DFT results

CrTaN2 in Cm by vdW-DF-cx => magnetic moment per formula unit 0.00 μB
tetragonal SnGe5Si2 in I-4 by HSE06 => net magnetic moment 0.00 μB per formula unit
hexagonal MnS (manganous sulfide) in P6_3/mmc by SCAN => total spin moment 0.00 μB per formula unit
Sc2RuZn3 in R-3m by r2SCAN => total magnetic moment per formula unit 0.00 μB
Hf9Re3PtSi in P63/mmc by LDA => total spin moment 0.00 μB per formula unit
trigonal Li2ThP2 in P-3m1 by r2SCAN+rVV10 => magnetic moment 0.00 μB per formula unit
orthorhombic RuCoPtNi in Pmmm by PBE (remark: another spin order may be lower) => total magnetic moment per formula unit 3.70 μB
SmCuIn2 in I4/mmm by r2SCAN (remark: 4f moments left out) => net moment per formula unit 0.00 μB